Computed values

r2SCAN gives Au6ZnSn2 (Cmmm) a ρλ along the worst axis of 14.7 ×10⁻¹⁶ Ω m². r2SCAN gives ZnFeSc4 (C2/c) a ρλ along the worst axis of 83.6 ×10⁻¹⁶ Ω m². r2SCAN gives GaMg2Ca8 (C2/m) a ρλ along the worst axis of 33.4 ×10⁻¹⁶ Ω m² and a current spin polarisation P of -30 %. r2SCAN+rVV10 gives RhAg5Br12 (C2/m) a ρλ along the worst axis of 94.9 ×10⁻¹⁶ Ω m² and a current spin polarisation P of -75 %. r2SCAN+rVV10 gives InBa4I2Br (P2/m) a ρλ along the worst axis of 62.8 ×10⁻¹⁶ Ω m². r2SCAN predicts that Ag5IrSc6 (Immm) has a ρλ along the worst axis of 17.3 ×10⁻¹⁶ Ω m². r2SCAN predicts that CaPd3Sb2 (C2/m) has a ρλ along the worst axis of 29.7 ×10⁻¹⁶ Ω m². r2SCAN predicts that CoGe2 (C2/m) has a ρλ along the worst axis of 30.6 ×10⁻¹⁶ Ω m². r2SCAN gives IrRh2Mg6 (P-3m1) a ρλ along the worst axis of 20.2 ×10⁻¹⁶ Ω m². r2SCAN gives Pt4NiY2Si3 (P-4m2) a ρλ along the worst axis of 38.5 ×10⁻¹⁶ Ω m². r2SCAN gives CuCaSi3 (I4mm) a ρλ along the worst axis of 55.2 ×10⁻¹⁶ Ω m². r2SCAN predicts that AlMg2Ge (P21/m) has a ρλ along the worst axis of 34.8 ×10⁻¹⁶ Ω m². r2SCAN gives YNi2 (P6/mmm) a ρλ along the worst axis of 23.8 ×10⁻¹⁶ Ω m². r2SCAN gives RuMgP (P4/nmm) a ρλ along the worst axis of 38.7 ×10⁻¹⁶ Ω m². r2SCAN predicts that Ir2RuCr (Pmm2) has a ρλ along the worst axis of 13.4 ×10⁻¹⁶ Ω m². r2SCAN predicts that Fe5La2Si4 (Fmmm) has a ρλ along the worst axis of 58.1 ×10⁻¹⁶ Ω m² and a current spin polarisation P of 29 %. r2SCAN gives Ba3Mg8Ag3 (Immm) a ρλ along the worst axis of 28.3 ×10⁻¹⁶ Ω m². r2SCAN predicts that Ti6SiBi2 (P-62m) has a ρλ along the worst axis of 53.8 ×10⁻¹⁶ Ω m². r2SCAN gives W4TiB6 (Cmmm) a ρλ along the worst axis of 13.8 ×10⁻¹⁶ Ω m². r2SCAN predicts that Mn2TaTi (P4/mmm) has a ρλ along the worst axis of 10.1 ×10⁻¹⁶ Ω m² and a current spin polarisation P of -22 %. r2SCAN gives Nb5GeB2 (I4/mcm) a ρλ along the worst axis of 22.9 ×10⁻¹⁶ Ω m². r2SCAN predicts that AgAu3Al (P21/c) has a ρλ along the worst axis of 18.4 ×10⁻¹⁶ Ω m². r2SCAN gives AgPt6Cr (P4/mmm) a ρλ along the worst axis of 12.1 ×10⁻¹⁶ Ω m². r2SCAN gives Ga2PdY2 (C2/m) a ρλ along the worst axis of 54.3 ×10⁻¹⁶ Ω m². r2SCAN predicts that Ag6MgSr2 (P-3m1) has a ρλ along the worst axis of 18.4 ×10⁻¹⁶ Ω m². r2SCAN gives Pt2Ir2Rh (C2/m) a ρλ along the worst axis of 6.06 ×10⁻¹⁶ Ω m². r2SCAN predicts that LaCo2GaN (Cmcm) has a ρλ along the worst axis of 60.1 ×10⁻¹⁶ Ω m². r2SCAN gives ErCuP2 (Pnma) a ρλ along the worst axis of 286 ×10⁻¹⁶ Ω m². r2SCAN predicts that Mo3W2 (I4/mmm) has a ρλ along the worst axis of 8.03 ×10⁻¹⁶ Ω m². r2SCAN gives HfSc2YP4 (P2/m) a ρλ along the worst axis of 22.6 ×10⁻¹⁶ Ω m². r2SCAN gives SrMg6Ni6 (Immm) a ρλ along the worst axis of 17.3 ×10⁻¹⁶ Ω m². r2SCAN gives InZn2Ag3 (Pmmn) a ρλ along the worst axis of 12.9 ×10⁻¹⁶ Ω m².